Computed values

| Formula | Symmetry | Case | Theory | Remark | net magnetization [μB per atom] |
|---|---|---|---|---|---|
| EuIrAl2 | No. 63 | - | r2SCAN meta-GGA | - | 0.0 |
| Cu3P | P63/mmc | - | r2SCAN meta-GGA | - | 0.0 |
| SmO(OH) | No. 186 | - | vdW-DF-cx | 4f moments left out | 0.0 |
| Li2TeCl6 | No. 136 | - | r2SCAN+rVV10 | - | 0.0 |
| CoPt3Ni2 | P4/mmm | (110) surface, 5.7 Å film | DFT-LDA | - | 0.7 |
| KBSe3 | No. 9 | - | DFT (PBEsol) | - | 0.0 |
| CsHg(CO3)F | No. 174 | - | r2SCAN meta-GGA | - | 0.0 |
| Rb3TaO4 | No. 59 | - | r2SCAN meta-GGA | - | 0.0 |
| TlCu3Br4 | No. 121 | - | r2SCAN+rVV10 | - | 0.0 |
| NaCaAg2Te4 | No. 107 | - | r2SCAN+rVV10 | - | 0.0 |
| ZrSiTe (zirconium silicon telluride) | No. 129 | - | r2SCAN meta-GGA | - | 0.0 |
| NiTi3S6 | No. 148 | - | r2SCAN meta-GGA | - | 0.0 |
| K2CuAs | No. 63 | - | r2SCAN+rVV10 | - | 0.0 |
| Li2ZnAl | No. 225 | - | r2SCAN meta-GGA | - | 0.0 |
| K4BaP2S | No. 140 | - | r2SCAN meta-GGA | - | 0.0 |
| BaPr2S4 | No. 10 | - | r2SCAN meta-GGA | 4f moments left out | 0.0 |